Simulation summary

* ferric fluoride (FeF3) (No. 204), element: Fe: DFT (r2SCAN) ⁵⁷Fe IS range over all sites 0.00 mm/s, ⁵⁷Fe quadrupole splitting 0.00 mm/s